Formula; Space group; System; Functional; Remark; Result
Au2Ag2Ga; C2/c; -; HSEsol; -; near-Fermi-level density of states (DOS, window half-width ≈ 0.2 eV) 0.268 states/eV per atom
Co4Pt3Pd2Ni; P4/mmm, No. 123; -; r²SCAN; -; "near-Fermi-level density of states (DOS, window half-width ≈ 0.2 eV) 0.895 states/eV per atom; degree of spin polarisation around E_F -67.29 %; highest spin moment of any atom 2.175 μ_B"
Cu2Ge; P4/nmm, No. 129; -; LDA; -; "near-Fermi-level density of states (DOS, window half-width ≈ 0.2 eV) 0.326 states/eV per atom; relative total energy (Fm-3m phase taken as zero) -117.7 meV atom⁻¹"
Mg8Bi; I4/mmm, No. 139; (101) slab, slab thickness = 12.1 Å; r2SCAN+D3(BJ); -; near-Fermi-level density of states (DOS, window half-width ≈ 0.2 eV) 0.447 states/eV per atom
AgCuGa4; P4/mmm, No. 123; -; WC; -; near-Fermi-level density of states (DOS, window half-width ≈ 0.2 eV) 0.289 states/eV per atom
Sn3S5Se; P3m1, No. 156; -; LDA; -; near-Fermi-level density of states (DOS, window half-width ≈ 0.2 eV) 0.083 states/eV per atom
RuNiCuAl3; P4mm, No. 99; -; GGA-PBEsol; -; "near-Fermi-level density of states (DOS, window half-width ≈ 0.2 eV) 0.378 states/eV per atom; VRH shear modulus G 84.59 GPa; Hill Young's modulus E_H 217.3 GPa; second-order elastic constant C11 252.4 GPa; second-order elastic constant C12 121.8 GPa; second-order elastic constant C13 135.2 GPa"
V4CN3; Pmm2, No. 25; same cell size and shape as Ta4CN3; PBEsol+SOC; -; near-Fermi-level density of states (DOS, window half-width ≈ 0.2 eV) 0.802 states/eV per atom
Sc3TiSn2N2; P3m1, No. 156; biaxial ε_∥ = -1.6%, (0001) plane; GGA-PBEsol; -; "near-Fermi-level density of states (DOS, window half-width ≈ 0.2 eV) 0.374 states/eV per atom; energy difference ΔE with respect to the unstrained lattice 7.557 meV atom⁻¹; average in-plane stress (σ_xx + σ_yy)/2 (tensile > 0) -4.905 GPa"
TaAl5; R32, No. 155; -; HSEsol; -; near-Fermi-level density of states (DOS, window half-width ≈ 0.2 eV) 0.162 states/eV per atom
AgSi; P21/m, No. 11; same cell size and shape as MgSi; r²SCAN; -; "near-Fermi-level density of states (DOS, window half-width ≈ 0.2 eV) 0.199 states/eV per atom; mean carrier speed at the Fermi energy 9.477 10⁵ m/s; isotropically averaged Drude plasma energy 5.089 eV; orientation-averaged ρλ product 19.05 10⁻¹⁶ Ω m²"
Sr2PtIn6; P-3m1, No. 164; (0001) slab, slab thickness = 12.6 Å; SCAN+rVV10; doubtful; near-Fermi-level density of states (DOS, window half-width ≈ 0.2 eV) 0.669 states/eV per atom